First-principles data

r2SCAN meta-GGA predicts that Ti5IrGa2 (space group I4/mmm) has a plasma frequency of 2.37 eV, a rms Fermi velocity of 2.55 ×10⁵ m/s, a resistivity times mean free path of 23.4 ×10⁻¹⁶ Ω m², a lowest plasma frequency of 2.22 eV, a highest plasma frequency of 2.45 eV and a resistivity times mean free path along best axis of 22.4 ×10⁻¹⁶ Ω m².
r2SCAN meta-GGA predicts that RuCoMnSb (space group F-43m) has a plasma frequency of 4.24 eV, a rms Fermi velocity of 5.58 ×10⁵ m/s, a resistivity times mean free path of 16.9 ×10⁻¹⁶ Ω m² and a spin polarisation of current of 97 %.
r2SCAN meta-GGA gives MnV3S8 (space group P63mc) a plasma frequency of 0.25 eV, a rms Fermi velocity of 0.85 ×10⁵ m/s, a resistivity times mean free path of 736 ×10⁻¹⁶ Ω m², a lowest plasma frequency of 0.18 eV, a highest plasma frequency of 0.34 eV and a resistivity times mean free path along best axis of 433 ×10⁻¹⁶ Ω m².
r2SCAN meta-GGA gives Sr4Cu3Si (space group Pmm2) a plasma frequency of 2.73 eV, a rms Fermi velocity of 3.88 ×10⁵ m/s, a resistivity times mean free path of 28.5 ×10⁻¹⁶ Ω m², a lowest plasma frequency of 1.61 eV, a highest plasma frequency of 3.31 eV and a resistivity times mean free path along best axis of 20.2 ×10⁻¹⁶ Ω m².
r²SCAN+U predicts that MoMn2Ba3O9 (space group P-3m1) has a plasma frequency of 0.87 eV, a rms Fermi velocity of 3.46 ×10⁵ m/s, a resistivity times mean free path of 243 ×10⁻¹⁶ Ω m², a lowest plasma frequency of 0.61 eV, a highest plasma frequency of 0.98 eV and a resistivity times mean free path along best axis of 197 ×10⁻¹⁶ Ω m².
r2SCAN meta-GGA predicts that Ga4Nb2Ca (space group I4/mmm) has a plasma frequency of 4.07 eV, a rms Fermi velocity of 4.24 ×10⁵ m/s, a resistivity times mean free path of 15.0 ×10⁻¹⁶ Ω m², a lowest plasma frequency of 3.74 eV, a highest plasma frequency of 4.66 eV and a resistivity times mean free path along best axis of 11.2 ×10⁻¹⁶ Ω m².
r2SCAN meta-GGA gives AlPt5Pd2 (space group Pbam) a plasma frequency of 3.52 eV, a rms Fermi velocity of 2.43 ×10⁵ m/s, a resistivity times mean free path of 11.5 ×10⁻¹⁶ Ω m², a lowest plasma frequency of 2.93 eV, a highest plasma frequency of 4.37 eV and a resistivity times mean free path along best axis of 8.50 ×10⁻¹⁶ Ω m².
r2SCAN meta-GGA predicts that AgPt4La2Ge3 (space group P-4m2) has a plasma frequency of 4.19 eV, a rms Fermi velocity of 5.66 ×10⁵ m/s, a resistivity times mean free path of 16.6 ×10⁻¹⁶ Ω m², a lowest plasma frequency of 3.04 eV, a highest plasma frequency of 4.66 eV and a resistivity times mean free path along best axis of 13.3 ×10⁻¹⁶ Ω m².
r2SCAN meta-GGA predicts that Pd2CuZn (space group P4/mmm) has a plasma frequency of 5.42 eV, a rms Fermi velocity of 9.53 ×10⁵ m/s, a resistivity times mean free path of 16.3 ×10⁻¹⁶ Ω m², a lowest plasma frequency of 5.36 eV, a highest plasma frequency of 5.53 eV and a resistivity times mean free path along best axis of 15.5 ×10⁻¹⁶ Ω m².
r²SCAN+rVV10 predicts that IrIn6Se2S (space group P1) has a plasma frequency of 1.78 eV, a rms Fermi velocity of 3.57 ×10⁵ m/s, a resistivity times mean free path of 61.1 ×10⁻¹⁶ Ω m², a lowest plasma frequency of 1.09 eV, a highest plasma frequency of 2.57 eV and a resistivity times mean free path along best axis of 33.3 ×10⁻¹⁶ Ω m².
r2SCAN meta-GGA gives Al2Ni3Mg (space group P4/mmm) a plasma frequency of 5.97 eV, a rms Fermi velocity of 5.94 ×10⁵ m/s, a resistivity times mean free path of 8.71 ×10⁻¹⁶ Ω m², a lowest plasma frequency of 5.38 eV, a highest plasma frequency of 6.24 eV and a resistivity times mean free path along best axis of 7.60 ×10⁻¹⁶ Ω m².
r2SCAN meta-GGA gives AlPt4Sc2Si (space group Amm2) a plasma frequency of 3.59 eV, a rms Fermi velocity of 5.28 ×10⁵ m/s, a resistivity times mean free path of 22.0 ×10⁻¹⁶ Ω m², a lowest plasma frequency of 2.16 eV, a highest plasma frequency of 5.01 eV and a resistivity times mean free path along best axis of 11.9 ×10⁻¹⁶ Ω m².